Calculated properties

With DFT-PBE, we obtain for GeB2O5 in C222_1, No. 20 a conventional cell volume of 484.8 Å³ and a number of atoms in the cell of 32.

Calculations on HfF2I2 in Cmmm with vdW-DF-C09 yield a conventional cell volume of 306.5 Å³ and a number of atoms in the cell of 10.

With DFT-r2SCAN, we obtain for Nb12Mo3W in I4/mmm a conventional cell volume (32 atoms) of 553.2 Å³.

Calculations on NbCuP2 in Pnma, No. 62 with DFT-r2SCAN yield a conventional cell volume of 231.5 Å³ and a number of atoms in the cell of 16.

Calculations on Hg2CdSTe2 in I-4m2, No. 119 with optPBE-vdW yield a conventional cell volume of 404.3 Å³, a number of formula units Z of 2 and a volume per atom of 33.69 Å³.

With DFT-r2SCAN, we obtain for Ti3WIr4 in I4/mmm, No. 139 a conventional cell volume (Z = 2) of 238.1 Å³.

With DFT-r2SCAN, we obtain for ThHfTiO6 in Cm, No. 8 a conventional cell volume (18 atoms) of 247.1 Å³.

With PET-MAD-S 1.6+D3(BJ) (machine-learned potential), we obtain for Hf3TiS5Se3 in Cm, No. 8 a conventional cell volume of 538.0 Å³ and a number of formula units Z of 2.

Calculations on zinc-blende BeSe in F-43m, No. 216 with DFT-r2SCAN yield a conventional cell volume of 138.0 Å³ and a number of atoms in the cell of 8.

With DFT-HSE06, we obtain for TiGe4O10 in P-1, No. 2 a conventional cell volume (Z = 2) of 284.7 Å³.

Calculations on ThSi2-type YSi2 in I4_1/amd, No. 141 with DFT-r2SCAN yield a conventional cell volume (12 atoms) of 230.2 Å³.

With DFT-r2SCAN, we obtain for Ag2PbF4 in I4_1/amd, No. 141 a conventional cell volume (28 atoms) of 445.8 Å³ and a volume per atom of 15.92 Å³.

With AM05, we obtain for wurtzite CdSe a conventional cell volume (4 atoms) of 114.2 Å³.

With rSCAN, we obtain for MgTaSb in P4/nmm, No. 129 a conventional cell volume of 126.9 Å³ and a number of formula units Z of 2.

Calculations on GeSb in Pm-3m, No. 221 with DFT-r2SCAN yield a conventional cell volume of 45.32 Å³ and a number of atoms in the cell of 2.

Calculations on In4Ga2P3As3 in Cm with PBE+D3(BJ) yield a conventional cell volume (24 atoms) of 607.1 Å³ and a volume per atom of 25.30 Å³.